With r2SCAN+rVV10, we obtain for IrNSr2 (No. 123) a L* of 74, an a* (CIELAB colour) of -7, a CIELAB b* of 6 and a CIELAB chroma C* of 9. With r2SCAN0, we obtain for Heusler LiPd2Ge (Fm-3m) a heat of formation of -0.7 eV atom⁻¹. Calculations on Al5Co4Nb (No. 123) with DFT (r2SCAN) yield a C11 of 309 GPa, a C12 of 102 GPa, a C13 of 121 GPa, a C33 of 254 GPa, a C44 of 149 GPa and a C66 of 122 GPa. Calculations on AgAl2Mg8 (No. 71) with DFT (r2SCAN) yield a silver 4d density of states at the Fermi energy per eV per silver atom of 0.026 and an aluminum 3p density of states at the Fermi energy per eV per aluminum atom of 0.52. With DFT (r2SCAN), we obtain for CaNi2Al (P63/mmc) a heat of formation of -0.4 eV atom⁻¹. Calculations on Sr4ZnCdAs4 (Cm) with PET-OMat-S (machine-learned potential) yield a lowest ω_opt(Γ) (< 0 if imaginary) of 64.02 cm^-1. Calculations on hexagonal LiZnSb (P63mc) with DFT (r2SCAN) yield a peak center of the strongest Raman line of 216 cm^-1, an area % of the strongest Raman peak of 47, a scattering efficiency of the strongest Raman-active phonon of 2900 ×10⁻⁹ per cm per sr, a total Raman scattering efficiency S of 6200 ×10⁻⁹ per cm per sr and an average electronic contribution to the dielectric constant of 14.43. With hybrid DFT (HSE06), we obtain for MgMnHfS4 (Imma) a calculated band gap of 1.3 eV. Calculations on Ca4GeN8Sn3 (No. 166) with DFT (r2SCAN) yield an rms displacement of N along c at 298 K of 0.069 Å and a N RMS displacement ⊥ c at 298 K of 0.070 Å. Calculations on Hf5TaFe6 (Cmmm) with DFT (r2SCAN) yield a hafnium 5d density of states at the Fermi energy per eV per hafnium atom of 0.25, a tantalum 5d density of states at the Fermi energy per eV per tantalum atom of 0.29 and an iron 3d density of states at the Fermi energy per eV per iron atom of 0.30. Calculations on CaO6V2 (No. 12) with DFT (r2SCAN) yield a volume per atom of 14 Å³/atom. Calculations on Al10As2GaInN10 (No. 1) with DFT (r2SCAN) yield a heat of formation of -1.1 eV atom⁻¹.